DFT results

Compound & Space group & Case & Theory & Largest spin moment on one atom [μB] \\
\hline
K2OsBr6 & C2/m & (110) surface, 5.9 Å film & mBEEF & 1.577 \\
Ni$_5$Ir & C2/m & - & DFT-PBEsol & 0.704 \\